Calculated properties

ZrNBr/MoO₃ vdW heterojunction by HSE06 with r2SCAN's spin-orbit shift (remark: unreliable, as it has next to no gap) -> theoretical bandgap of MoO₃ 3.04 eV, theoretical bandgap of ZrNBr 2.58 eV
YOI/BiITe vdW heterojunction by HSE06 with r2SCAN's spin-orbit shift -> theoretical bandgap of BiITe 1.17 eV, theoretical bandgap of YOI 4.44 eV
PtSSe/HgI₂ vdW heterojunction by HSE06 with r2SCAN's spin-orbit shift -> theoretical bandgap of HgI₂ 2.56 eV, theoretical bandgap of PtSSe 2.11 eV
GeS/SnS₂ vdW heterojunction by HSE06 with r2SCAN's spin-orbit shift -> theoretical bandgap of SnS₂ 2.46 eV, theoretical bandgap of GeS 2.38 eV
TiNBr on ZrNBr by HSE06 with r2SCAN's spin-orbit shift -> theoretical bandgap of ZrNBr 2.579 eV, theoretical bandgap of TiNBr 1.597 eV
YOI/WS₂ vdW heterojunction by HSE06 with r2SCAN's spin-orbit shift -> theoretical bandgap of WS₂ 2.04 eV, theoretical bandgap of YOI 4.44 eV
CdCl2 on BiClTe by HSE06 with r2SCAN's spin-orbit shift -> theoretical bandgap of BiClTe 1.54 eV, theoretical bandgap of CdCl₂ 5.39 eV